Formula  Space group  Method  Remark  Result
V3Sn  Pm-3n  DFT-r2SCAN  The state that began with all its spins parallel has lost its moments, and lies 55 meV per spin above this order in r2SCAN, which is far less than parallel spins do in the model. So its spins don't follow the model, and none of these values can be relied on  mean V spin magnetic moment including the spin polarization it induces 1.68 μB
CoTa  Pnma  DFT-r2SCAN  The state that began with all its spins parallel has lost its moments, and lies 27 meV per spin above this order in r2SCAN, which is far less than parallel spins do in the model. So its spins don't follow the model, and none of these values can be relied on  mean Co spin magnetic moment including the spin polarization it induces 0.62 μB
3R-TaSe2  R3m  DFT-r2SCAN  -  mean Ta spin magnetic moment including the spin polarization it induces 1.22 μB
CrTiVSe4  Cm  DFT-r2SCAN  -  mean Cr spin magnetic moment including the spin polarization it induces 3 μB; mean Ti spin magnetic moment including the spin polarization it induces 1 μB; mean V spin magnetic moment including the spin polarization it induces 3 μB
CrGaNa2F8  Cmmm  r2SCAN+U  -  mean Cr spin magnetic moment including the spin polarization it induces 3 μB
Fe3LiCs2F12  R-3m  r2SCAN+U  -  mean Fe spin magnetic moment including the spin polarization it induces 5 μB
MgYCa  I4mm  DFT-r2SCAN  -  mean Y spin magnetic moment including the spin polarization it induces 0.51 μB
VMnO4  Cmcm  r2SCAN+U  -  mean Mn spin magnetic moment including the spin polarization it induces 4 μB
double perovskite MoNiBa2O6  -  r2SCAN+U  -  mean Ni spin magnetic moment including the spin polarization it induces 2 μB
VNiMg14O16  Pmmm  DFT-r2SCAN  -  mean Ni spin magnetic moment including the spin polarization it induces 1.91 μB; mean V spin magnetic moment including the spin polarization it induces 2.97 μB
Ti2Y  Cmcm  DFT-r2SCAN  The state that began with all its spins parallel has lost its moments, and lies 20 meV per spin above this order in r2SCAN, which is far less than parallel spins do in the model. So its spins don't follow the model, and none of these values can be relied on  mean Ti spin magnetic moment including the spin polarization it induces 0.85 μB
BaCu4VO17P4  P42_12  r2SCAN+U  -  mean Cu spin magnetic moment including the spin polarization it induces 1 μB; mean V spin magnetic moment including the spin polarization it induces 1 μB
RuMn4Ta  F-43m  DFT-r2SCAN  -  mean Mn spin magnetic moment including the spin polarization it induces 2.68 μB
Sn6V6Nb  P6/mmm  DFT-r2SCAN  -  mean V spin magnetic moment including the spin polarization it induces 0.81 μB
RuK2Br4Cl2  C2/m  r2SCAN+rVV10  -  mean Ru spin magnetic moment including the spin polarization it induces 2 μB
V2TaTe6  C2/m  DFT-r2SCAN  With all its spins parallel, the crystal lies 4.1 meV per spin above this order in r2SCAN+rVV10, which is far less than in the model. So its spins don't follow the model, and none of these values can be relied on  mean V spin magnetic moment including the spin polarization it induces 1.67 μB
C12H32Br2CuO10  P-1  r2SCAN+rVV10  -  mean Cu spin magnetic moment including the spin polarization it induces 1 μB
IrCr2B2  Immm  DFT-r2SCAN  -  mean Cr spin magnetic moment including the spin polarization it induces 2.57 μB
CoBaCsF6  Imma  r2SCAN+U  -  mean Co spin magnetic moment including the spin polarization it induces 4 μB
GaFeCl5  C2/c  r2SCAN+U+rVV10  -  mean Fe spin magnetic moment including the spin polarization it induces 4 μB
CrMnRu  Imma  DFT-r2SCAN  -  mean Cr spin magnetic moment including the spin polarization it induces 0.81 μB; mean Mn spin magnetic moment including the spin polarization it induces 1.36 μB
InZr2Sc  I4/mmm  DFT-r2SCAN  -  mean Sc spin magnetic moment including the spin polarization it induces 0.83 μB
Bi2PdFeTi2  I-42d  DFT-r2SCAN  -  mean Ti spin magnetic moment including the spin polarization it induces 0.64 μB; mean Fe spin magnetic moment including the spin polarization it induces 1.28 μB
CuMnScSi2  I-4m2  DFT-r2SCAN  -  mean Mn spin magnetic moment including the spin polarization it induces 3.32 μB